Calculated properties

1. Dy3Pd2Si3 [Cmcm]: PBE (remark: 4f moments left out) total magnetic moment 0.00 μB/formula unit
2. Sc$_{4}$NS [C2/m]: r2SCAN total magnetic moment 0.00 μB/formula unit
3. Li$_{4}$MnSn$_{2}$Se$_{7}$ [Cc]: r2SCAN total magnetic moment 0.00 μB/formula unit
4. LuFe$_{2}$Pb$_{2}$ [I4/mmm]: MS2 (remark: another spin order may be lower) total magnetic moment 4.68 μB/formula unit
5. BiTl$_{2}$FeO$_{6}$ [R3]: PBEsol (remark: not the ground state) total magnetic moment 4.96 μB/formula unit
6. Pb$_{7}$SnTe$_{8}$ [Fm-3m]: r²SCAN+rVV10 total magnetic moment 0.00 μB/formula unit
7. CoNi3 [R-3m]: PBEsol total magnetic moment 3.45 μB/formula unit
8. CuAlTe$_{2}$ [P-4m2]: r2SCAN total magnetic moment 0.00 μB/formula unit
9. Cd2OTe [I-42d]: HSE06 total magnetic moment 0.00 μB/formula unit
10. LaHoAl$_{4}$ [F-43m]: r2SCAN (remark: 4f moments left out) total magnetic moment 0.00 μB/formula unit
11. NaPrSeS [P4/mmm]: r²SCAN+rVV10 (remark: 4f moments left out) total magnetic moment 0.00 μB/formula unit
12. Mg$_{4}$In$_{34}$CrSnN$_{40}$ [Pm]: r2SCAN total magnetic moment 0.00 μB/formula unit
13. K$_{3}$AlBiAs [Pmc2$_{1}$]: r2SCAN total magnetic moment 0.00 μB/formula unit
14. Zr$_{2}$Co$_{2}$Zn [Immm]: r2SCAN total magnetic moment 0.00 μB/formula unit
15. VCo$_{3}$ [I4/mmm]: PW91 (remark: another spin order may be lower) total magnetic moment 1.85 μB/formula unit
16. trigonal InCuRbF6 [#163]: r2SCAN (remark: another spin order may be lower) total magnetic moment 1.00 μB/formula unit